DFT results

Crystal & Space group & Case & Method & Remark & Result \\
\hline
amorphous In$_{0.1429}$Ga$_{0.1429}$Zn$_{0.1429}$O$_{0.5714}$ & - & C$_{i}$ & HSE06 & this method failed its lab check; a learned potential made the glass; often metastable; the carrier often lies away from the defect & standard deviation of the (0/-2) charge transition level above the VBM across sites 0.22 eV \\
amorphous Al$_{0.66}$Ca$_{0.2}$Si$_{0.14}$O$_x$N$_y$ (N/(N+O) = 0.17) & - & - & r²SCAN+rVV10 & a learned potential made the glass; this method failed its lab check; its conductivities tend to be low & thermal conductivity (Allen-Feldman, 600 K) 1.40 W/(m·K) \\
Sr$_2$HfS$_4$ & Pbam, no. 55 & - & HSE06 & - & ion-clamped dielectric constant 5.19; n 2.28; birefringence Δn 0.166; reflectance in the transparent region below the gap 0.152; electronic polarisability 24.0 Å³ per formula unit \\
Mg$_2$SnPbS$_2$Se$_2$ & Cm, no. 8 & - & HISS & - & calculated E$_g$ 1.82 eV \\
C$_{14}$H$_{14}$N$_2$O & P-1, no. 2 & - & r²SCAN+rVV10 & - & E above hull 175 meV/atom; E$_{coh}$ per atom 5.02 eV atom⁻¹; ρ$_{calc}$ 1.38 g/cm3 \\
K$_2$ReF$_7$ & C2/c, no. 15 & - & r²SCAN shifted to the HSE06 gap & - & refractive index n$_a$ at 589 nm 1.51; RI at 589 nm (along b) 1.55; RI (λ = 589 nm, ⊥ ab plane) 1.55 \\
N-Nb$_2$O$_5$ & - & positive charge carriers (holes) & r²SCAN+SOC & The holes are so heavy that they may hop rather than move in bands, which the calculation assumes & maximum PF/τ at 300 K 4.2 ×10¹⁰ W/(m K² s); maximum PF/τ at 600 K 7.5 ×10¹⁰ W/(m K² s); maximum PF/τ at 900 K 11 ×10¹⁰ W/(m K² s) \\
SbF$_3$ & Ama2, no. 40 & - & vdW-DF-cx & - & calculated minimum direct band gap 4.85 eV \\
Sr$_2$ZnTeO$_6$ & C2/m, no. 12 & - & r2SCAN & - & E above hull 6 meV/atom; E$_{coh}$ per atom 4.67 eV atom⁻¹; ρ$_{calc}$ 6.13 g/cm3; formation energy with SOC -2.224 eV atom⁻¹ \\
Zr$_4$Sn & Imma, no. 74 & - & r2SCAN & - & shear elastic modulus 39.6 GPa; elastic modulus 105 GPa; negative ratio of transverse to axial strain 0.33; ρ$_{calc}$ 7.20 g/cm3; inverse volume compressibility 103 GPa; A$_U$ 1.1 \\
Y3Ni2Ga4 & C2/m & - & r2SCAN & - & nickel electric field gradient (V$_{zz}$) 6.74 ×10²¹ V/m²; nickel electric field gradient (EFG) asymmetry parameter 0.16; magnitude of e²qQ/h at the Ni site 26.4 MHz; position of the highest-frequency peak in the nickel NQR spectrum 13.3 MHz \\
Ta4GaGe & P4/mcc & - & r2SCAN & - & absorptive part of the interband relative permittivity at 0.5 eV 45; absorptive part of the interband relative permittivity at 0.75 eV 33; absorptive part of the interband relative permittivity at 1 eV 24; absorptive part of the interband relative permittivity at 1.25 eV 23; absorptive part of the interband relative permittivity at 1.5 eV 23; absorptive part of the interband relative permittivity at 2 eV 22 \\
Mn$_2$Ga$_5$ & P4/mbm, no. 127 & - & PBEsol & - & electrical resistivity at 300 K 35.0 uOhm cm \\
Hf$_3$N$_4$ & R-3m, no. 166 & - & r2SCAN & doubtful & c-axis κ$_{lat}$ at 300 K 5.796 W/(m·K) \\
Mg$_2$Ir$_5$SnB$_2$ & P4/mbm, no. 127 & - & r2SCAN & - & DOS at the Fermi level (SOC included) 0.13 per eV per atom \\
YAu$_6$In & C2/m, no. 12 & - & r2SCAN & - & incompressibility 117 GPa \\
Sr$_3$AsP$_2$ & P-62m, no. 189 & - & HSE06 & - & calculated E$_g$ 1.07 eV \\
InSbTe$_3$ & R3m, no. 160 & - & r²SCAN+rVV10 & - & E above hull 15 meV/atom; E$_{coh}$ per atom 2.85 eV atom⁻¹; ρ$_{calc}$ 6.40 g/cm3; formation energy with SOC -0.254 eV atom⁻¹ \\
MoIr$_5$Pt$_2$ & R-3m, no. 166 & - & r2SCAN & - & incompressibility 335 GPa \\
FrCrN2 & Fd-3m & - & HSE06 & - & calculated energy gap for one spin direction 3.21 eV \\
Rb$_2$AgPS$_4$ & P-1, no. 2 & - & r²SCAN+rVV10 & - & Pugh's ratio B/G 2.25; longitudinal speed of sound 3.23 km/s; S-wave velocity V$_S$ 1.71 km/s; Debye velocity 1.91 km/s; θ$_D$ 190 K; κ$_{min}$ 0.41 W/(m·K) \\
Sr$_2$Zn$_{15}$Ga$_2$ & R-3m, no. 166 & - & r2SCAN & - & calculated E$_g$ 0.00 eV \\
Ta3GeC & Cmcm & - & r2SCAN & - & unscreened plasma energy of the conduction electrons 3.69 eV; unscreened plasma energy (minimum over polarisation directions) 2.91 eV; energy of the lowest plasmon mode 21.40 eV; negative of the ratio of the real to the imaginary part of the permittivity at 633 nm 0.08; solar absorptance of an opaque sample 43 %; light transmittance τ$_v$ of a 10 nm layer 23 % \\
La$_2$Cu$_2$O$_2$TeS & P4mm, no. 99 & Zr$_{La}$, 1b position, fractional coordinates 0.5, 0.5, 0.27 & HSE06 & - & (1+/0) level relative to the valence band maximum 1.65 eV; (1+/0) level's depth below the conduction band minimum 0.65 eV \\
K2PtP2 & Cmcm & - & r2SCAN & doubtful & hole effective mass m$_h$* harmonically averaged over directions 0.476 m₀ \\
Pt$_3$Cu$_2$Ga & Cmmm, no. 65 & - & r2SCAN & - & absorptive part of the interband relative permittivity at 0.5 eV 39; absorptive part of the interband relative permittivity at 0.75 eV 21; absorptive part of the interband relative permittivity at 1 eV 22; absorptive part of the interband relative permittivity at 1.25 eV 19; absorptive part of the interband relative permittivity at 1.5 eV 18; absorptive part of the interband relative permittivity at 2 eV 18 \\
InAlPSb & P2221 & - & LDA & - & lowest zone-center optical phonon frequency (negative if imaginary) 47.42 cm^-1 \\
CaLaCuS$_3$ & Pnma, no. 62 & - & r2SCAN & - & Pugh's ratio B/G 1.98; longitudinal speed of sound 5.14 km/s; S-wave velocity V$_S$ 2.83 km/s; Debye velocity 3.15 km/s; θ$_D$ 339 K; κ$_{min}$ 0.78 W/(m·K) \\
AuAg$_2$In$_4$ & C2/m, no. 12 & - & HSE06 & - & density of states within about 0.2 eV of the Fermi energy 0.335 states/eV per atom \\
MgVFe$_4$ & F-43m, no. 216 & - & r2SCAN & - & ω$_p$ 3.92 eV; r.m.s. Fermi speed 5.00 ×10⁵ m/s; ρ$_{0λ}$ product 17.6 ×10⁻¹⁶ Ω m²; charge-current spin polarization P$_j$ 63 % \\
C$_{17}$H$_{15}$N$_2$O$_3$P & P-1, no. 2 & - & r²SCAN+rVV10 & - & oxygen 2p occupation number per atom 4.6; band center ε_2p − E$_{VBM}$ of occupied O states -3.29 eV; nitrogen 2p occupation number per atom 3.8; band center ε_2p − E$_{VBM}$ of occupied N states -5.12 eV \\
Sr3AlP3 & Cmce & interstitial H & HSE06 & - & (1+/1-) level relative to the valence band maximum 1.42 eV; (1+/1-) level's depth below the conduction band minimum 0.38 eV \\